Calculated properties

crystal  space group  method  result
Al2Zr2TeSe  No. 99  OFR2  cell volume 129.4 Å³; number of formula units Z 1
IrRhPt6  No. 187  PBEsol  conventional cell volume 118.4 Å³; number of formula units Z 1